Formula, Symmetry, Case, Functional, Remark, Result
CuVO(SeO3)2, P21/c, -, r2SCAN+rVV10, -, E_above_hull 15 meV per atom; cohesive energy E_c 4.45 eV atom⁻¹; crystallographic density D_x 4.45 g/cm3
ilmenite-type ZnGeO3, R-3, -, r²SCAN, -, hole polaron binding energy (Fröhlich model) 300 meV; electron polaron binding energy (Fröhlich model) 90 meV
Ba2YNpS6, "P21/c, monoclinic", -, HSE06, -, calculated minimum direct energy gap 1.79 eV
RbSn2Br5, I4/mcm, "(101) surface, ending in half a plane of Br over Br and Sn, from the bulk band edges", HSE06, -, E_vac − E_VBM 6.68 eV
Zn2GaCr3Te8, R-3m, at 600 K, r2SCAN+rVV10, -, cubic-to-harmonic force ratio in percent at classical thermal displacements 26; four-phonon percentage of the total scattering rate of heat-carrying phonons 12; off-diagonal contribution to lattice thermal conductivity in percent 6
Y2CuGe2O8, "Cm, monoclinic", -, r²SCAN, -, E_form -2.52 eV atom⁻¹
3R-molybdenum diselenide, "R3m, rhombohedral", (0001) in-plane biaxial strain of -1.2%, LDA, -, energy relative to the unstrained structure 4.239 meV per atom; half-trace of the in-plane stress tensor (compression negative) -2.872 GPa
BaPd2O3, I41/amd, -, r²SCAN, -, bulk modulus divided by modulus of rigidity 3.60; v_l 4.61 km/s; transverse acoustic velocity 2.08 km/s; average elastic wave velocity v_m 2.34 km/s; T_D 278 K; minimum phonon thermal conductivity 0.78 W/m-K
Tb2BiO2, "I4/mmm, tetragonal", -, PBEsol, -, mean density of states in a window of roughly ±0.2 eV centred on E_F 3.074 states/eV per atom; spin polarisation in the vicinity of the Fermi level -96.11 %; maximum site-projected spin moment 5.787 μB
cubic YNi2(110) contact to cubic Sc2O3(110), -, -, r2SCAN+rVV10 with HSE06 band edges, this method failed a lab check: a barrier's change between two metals on one substrate, n-type Schottky barrier height 1.30 eV; p-type Schottky barrier height 4.38 eV
Ba3SrTe4, "Cmmm, orthorhombic", -, r2SCAN+rVV10, -, rms displacement of Ba along the a axis at 298 K 0.111 Å; √⟨u_b²⟩ of Ba at 298 K 0.113 Å; r.m.s. amplitude of thermal vibration of Ba along the c-axis at T = 298 K 0.109 Å; rms displacement of Sr along the a axis at 298 K 0.115 Å; √⟨u_b²⟩ of Sr at 298 K 0.117 Å; r.m.s. amplitude of thermal vibration of Sr along the c-axis at T = 298 K 0.116 Å
SrPdSnSb, "Cmcm, orthorhombic", -, r2SCAN+rVV10, -, E_form -0.79 eV atom⁻¹